First-principles data

Task: estimate the r2SCAN meta-GGA result for Ta3NbW (space group C2/m).
Answer: L* 75, colour parameter a* 1, CIELAB b* 0.00 and metric chroma C*_ab 1

Q: What does r2SCAN meta-GGA give for tetragonal SnAuPtPd (space group I-4m2, #119)?
A: The L* is 75, the colour parameter a* is -1, the CIELAB b* is 1 and the metric chroma C*_ab is 1.